Calculated properties

| compound | space group | theory | width of the hyperbolic region [eV] | average interband ε₂ between 800 and 2500 nm |
|---|---|---|---|---|
| BaSrAuGa | Amm2 | r2SCAN meta-GGA | 0.00 | 23 |